Simulation summary

Calculations on YHg in Fm-3m with PET-OMat-S (machine-learned potential) yield a unit cell volume (8 atoms) of 234.6 Å³.

With optB86b-vdW, we obtain for SnAlV₃Nb₃ in #146 a unit cell volume (hexagonal axes, Z = 3) of 391.4 Å³.

Calculations on RhCaPN in #129 with r²SCAN yield a cell volume V of 119.3 Å³ and a number of atoms in the cell of 8.

Calculations on PtSnSe₄ in #12 with PBE+D3(BJ) yield a cell volume (Z = 2) of 275.3 Å³.

With HSE06, we obtain for TiPd₃O₅ in #10 a cell volume V (Z = 4) of 418.7 Å³ and a volume per atom of 11.63 Å³.

Calculations on cubic niobium-tin with r²SCAN yield a volume of the conventional unit cell of 149.3 Å³, a number of formula units Z of 2 and a volume per atom of 18.66 Å³.

Calculations on Ta4SiSe8 in F-43m with PET-MAD-S 1.6 (machine-learned potential) yield a unit cell volume of 1122 Å³ and a number of formula units Z of 4.

With PBEsol, we obtain for GeSi5C6 in P3m1 a cell volume V of 128.0 Å³ and a number of formula units Z of 1.

Calculations on CaAu4In2 in I4/mmm with r²SCAN yield a unit-cell volume of 290.7 Å³ and a number of atoms in the cell of 14.

With WC, we obtain for TiPtNiZn in I-4m2 a volume of the conventional unit cell of 106.7 Å³ and a number of formula units Z of 2.

Calculations on AgCuMo₆ in #200 with PET-OMat-S (machine-learned potential) yield a cell volume V (Z = 1) of 123.8 Å³.

Calculations on Ga₄Al₃N₄P₃ in #44 with rev-vdW-DF2 yield a unit cell volume of 414.9 Å³ and a number of formula units Z of 2.

With PET-OMat-S (machine-learned potential), we obtain for PNO in #81 a unit cell volume (Z = 4) of 156.6 Å³.

Calculations on Cs₂Cd₂SbBi in #99 with HSE06 yield a volume of the unit cell of 228.6 Å³, a number of atoms in the cell of 6 and a volume per atom of 38.11 Å³.

With PBEsol, we obtain for GaB₃Sb₂As₂ in #8 a unit cell volume of 282.9 Å³ and a number of formula units Z of 2.

Calculations on Ag3SnP7 in P21/m with PET-OMat-S (machine-learned potential) yield a cell volume (Z = 2) of 452.8 Å³.

Calculations on Ti₂Ge in #140 with PBEsol yield a unit-cell volume of 189.4 Å³ and a number of formula units Z of 4.

With r2SCANh, we obtain for BeCd₃Mg₈S₁₂ in #1 a cell volume of 537.8 Å³, a number of atoms in the cell of 24 and a volume per atom of 22.41 Å³.

Calculations on Sc3SnO in P4/mbm with r²SCAN yield a unit-cell volume (10 atoms) of 176.6 Å³.

Calculations on TaCa₂CsO₅ in #71 with MACE-MPA-0 (machine-learned potential) yield a volume of the unit cell (Z = 2) of 278.7 Å³.

With LDA, we obtain for Ir₇Co in #225 (remark: doubtful) a conventional cell volume of 433.5 Å³, a number of formula units Z of 4 and a volume per atom of 13.55 Å³.

With HSE06, we obtain for Si₂CAs₄ in #41 a unit cell volume (Z = 4) of 671.1 Å³.

With r²SCAN, we obtain for ZnCd₂O₃ in #9 a cell volume of 350.3 Å³ and a number of formula units Z of 4.

With PBEsol, we obtain for PbNa₂GeTe₄ in #121 a conventional cell volume (16 atoms) of 475.4 Å³.